r2SCAN meta-GGA gives orthorhombic La3TaSe7 (space group #63) a volume of the conventional unit cell of 1213 Å³ and a number of formula units Z of 4.